Computed values

## Cmcm Pd3Te2(010) on Fm-3m KF(100)
r2SCAN+rVV10 results
minimum atom–atom distance between film and substrate: 2.49 Å
interface dipole (ID): 1.62 eV

## intermetallic Sn<sub>2</sub>Bi [Fmmm]
r2SCAN+rVV10 results
fraction of daylight transmitted by a 10-nm-thick film: 15 %
hyperbolic bandwidth: 0.00 eV
average imaginary part of the interband relative permittivity (800–2500 nm): 78